When LiBaInP2 (Pmc21) is calculated with PBE, the unit-cell volume is 484.4 Å³ and the number of formula units Z is 4.

When TiVN2 (C2/m) is calculated with WC, the unit-cell volume is 144.3 Å³ and the number of atoms in the cell is 16.

When Sc3AuAl2 (P4/mmm) is calculated with r2SCAN, the unit-cell volume (6 atoms) is 116.1 Å³.

We ran PBEsol on Pb2ZrSnO6 (P4/mmm) and found that its unit-cell volume (10 atoms) is 138.8 Å³.

When CuHg2TlTe4 (Cm) is calculated with mBEEF, the unit-cell volume is 525.5 Å³, the number of formula units Z is 2 and the volume per atom is 32.84 Å³.

We ran MACE-MPA-0 (machine-learned potential) on Mg5ZnSe6 (C2/m) and found that its unit-cell volume is 494.1 Å³ and its number of formula units Z is 2.

When Ge2SiO6 (P42/mnm) is calculated with HSE06, the unit-cell volume (Z = 2) is 157.3 Å³ and the volume per atom is 8.740 Å³.

When Zr4CN (Cmmm) is calculated with SevenNet-l3i5 (machine-learned potential), the unit-cell volume (Z = 2) is 202.1 Å³.

We ran r2SCAN on SrMgIn2O5 (P21) and found that its unit-cell volume (36 atoms) is 456.1 Å³.

We ran PBEsol on Hf4NiGe4 (C2/m) and found that its unit-cell volume (18 atoms) is 303.3 Å³.

We ran HSE06 on Cu2BeSiSe2S2 (C2) and found that its unit-cell volume (16 atoms) is 292.3 Å³.

When CaCu5-type LaCu5 is calculated with PBEsol, the unit-cell volume (6 atoms) is 91.78 Å³ and the volume per atom is 15.30 Å³.

When SnBiSb2 (R3m) is calculated with r2SCAN+rVV10, the unit-cell volume (hexagonal axes) is 374.8 Å³ and the number of atoms in the cell is 12.

We ran PET-OMat-S (machine-learned potential) on RhPt8 (I4/mmm) and found that its unit-cell volume is 278.1 Å³ and its number of formula units Z is 2.

When Ba6RhAu2S (R3) is calculated with r2SCAN, the unit-cell volume (hexagonal axes, 30 atoms) is 1237 Å³.

When RuMo2Si2 (C2/m) is calculated with PBEsol, the unit-cell volume is 280.2 Å³, the number of formula units Z is 4 and the volume per atom is 14.01 Å³.

We ran AM05 on CsPbICl2 (P4/mmm) and found that its unit-cell volume is 207.5 Å³ and its number of formula units Z is 1.

When Ba2SrFeN3 (R-3) is calculated with r2SCAN, the unit-cell volume (hexagonal axes) is 2690 Å³ and the number of formula units Z is 18.

When Zn2ZrGeO6 (R3) is calculated with PBEsol, the unit-cell volume (hexagonal axes, 30 atoms) is 318.2 Å³.

We ran MACE-MPA-0 (machine-learned potential) on Ir3Ni (R-3m) and found that its unit-cell volume (hexagonal axes) is 164.7 Å³ and its number of atoms in the cell is 12.

When Sr2Au6Ga3 (R-3c) is calculated with r2SCAN, the unit-cell volume (hexagonal axes, Z = 6) is 1366 Å³.

When CdHg3Se4 (P-43m) is calculated with PBE, the unit-cell volume is 244.7 Å³, the number of formula units Z is 1 and the volume per atom is 30.58 Å³.

We ran PBEsol on RuCo5 (P-62m) and found that its unit-cell volume (6 atoms) is 64.48 Å³.

When LiIrGa2 (Fm-3m) is calculated with PET-OMAD-S (machine-learned potential), the unit-cell volume (16 atoms) is 217.3 Å³.

When bismuth(III) bromide (R-3c) is calculated with r2SCAN+rVV10, the unit-cell volume (hexagonal axes) is 799.7 Å³ and the number of formula units Z is 6.

We ran PET-MAD-S 1.6 (machine-learned potential) on In4BP5 (I-4m2) and found that its unit-cell volume (Z = 2) is 449.3 Å³ and its volume per atom is 22.46 Å³.

When Ba2Zn4AlGaPb2 (Amm2) is calculated with PBEsol, the unit-cell volume is 480.2 Å³ and the number of formula units Z is 2.

We ran PBEsol on Ag3In (P63/mmc) and found that its unit-cell volume is 141.8 Å³, its number of formula units Z is 2 and its volume per atom is 17.73 Å³.

When SrIBr (P4/nmm) is calculated with HSEsol, the unit-cell volume (Z = 2) is 201.2 Å³.

We ran r2SCAN on Ti2TaRu3 (Cmmm) and found that its unit-cell volume is 178.9 Å³ and its number of formula units Z is 2.

We ran r2SCAN on Ca2CuZn6 (P-3m1) and found that its unit-cell volume is 160.8 Å³, its number of formula units Z is 1 and its volume per atom is 17.87 Å³.

When LiSc4Ir2 (R-3m) is calculated with PBEsol, the unit-cell volume (hexagonal axes) is 390.5 Å³, the number of atoms in the cell is 21 and the volume per atom is 18.60 Å³.